## Al4Pt2Ti [R-3m, No. 166]
PBEsol+SOC results
density of states within about 0.2 eV of the Fermi level: 0.579 states/eV per atom
largest spin moment on one atom: 0.493 μB
largest orbital moment on one atom, in size: 0.014 μB

## MoSi2(001)/CdZnTe2(001) [zincblende (100)]
r2SCAN+rVV10 results
remark: this method failed a lab check: work of separation
work of separation: 1.02 J/m²

## LaFeO3(110)/AlInN2(010) [wurtzite (10-10)]
r2SCAN+rVV10 results
work of separation: 1.62 J/m²
shortest distance across: 2.03 Å
interface dipole: -0.66 eV

## HgMgS4Zn2 [I-42m, No. 121], (102) surface, HgMgS4Zn2-terminated, with HgMgS4Zn2 beneath
r2SCAN results
outer atoms move out from slab middle (S): 0.12 Å
outer atoms move out from slab middle (Mg): -0.36 Å
outer atoms move out from slab middle (Zn): -0.50 Å
outer atoms move out from slab middle (Hg): -0.38 Å

## CH6F6N3P [R-3m]
HSE06 results
calculated band gap: 7.09 eV

## AuBi5Na2O11 [P4/mbm, No. 127]
r2SCAN results
field gradient Vzz (Na): 0.87 ×10²¹ V/m²
field gradient's asymmetry (Na): 0.20
quadrupole coupling size (Na): 2.20 MHz
highest NQR line (Na): 1.11 MHz

## CuS2 [Pnnm, No. 58]
r2SCAN results
rms displacement along one axis at 0 K (Cu): 0.050 Å
rms displacement along one axis at 0 K (S): 0.052 Å

## In3Ti4V [I4/mmm, No. 139], +2% [100] uniaxial strain
r2SCAN results
volume: 18.0 Å³ per atom

## CaO4Sc2 [Fd-3m, No. 227], Co substituting for Sc (CoSc)
r2SCAN with HSE06 band edges results
remark: further charges may be stable
zero phonon line (electron capture at charge +1): 3.78 eV
relaxation energy (electron capture at charge +1): 0.78 eV
mean phonon energy (electron capture at charge +1): 71 meV
lower bound on the Huang Rhys factor (electron capture at charge +1): 11.0
classical barrier to nonradiative capture (electron capture at charge +1): 2.88 eV
emission peak if radiative (electron capture at charge +1): 3.00 eV

## AgScSe4Zr [Imma, No. 74]
r2SCAN+rVV10 results
shear modulus: 18.8 GPa
Young's modulus: 51.7 GPa
Poisson ratio: 0.37
density: 5.33 g/cm³
hydrostatic bulk modulus: 67.6 GPa
universal anisotropy index: 0.96

## antiperovskite Co4N
vdW-DF-cx results
volume: 10.1 Å³ per atom

## Ag3In5 [Pmm2, No. 25], neutral vacancy on the In sublattice (VIn) (site 3 of 5), in the indium-rich limit, using a cell of 32 atoms
r2SCAN results
defect formation energy: 0.36 eV